Calculated properties

Formula, Space group, Method, Theoretical Kane energy EP of the lowest direct interband transition [eV]
orthorhombic In2O3, Pnma, r2SCAN+rVV10, 0.00